Computed values

compound, functional, remark, high-frequency relative permittivity (ε∞), total static dielectric constant
"a-ZrO2–TiO2–Bi2O3 (53.8 mol% ZrO2, 38.7 mol% TiO2, 7.5 mol% Bi2O3)", r2SCAN+rVV10, a learned potential made the glass, 5.10, 28.9
amorphous Zn79In13Mg8 oxide, r2SCAN+rVV10, a learned potential made the glass, 4.27, 12.2
amorphous Si39Ge25S36, r2SCAN+rVV10, a learned potential made the glass, 10.2, 13.5
a-Hf0.58La0.23Si0.14Al0.05O0.74N0.74, r2SCAN+rVV10, a learned potential made the glass, 5.31, 21.6
a-Al2O3-HfO2-SiO2 (molar ratio 61.3:24.2:14.5), r2SCAN+rVV10, a learned potential made the glass, 3.01, 9.85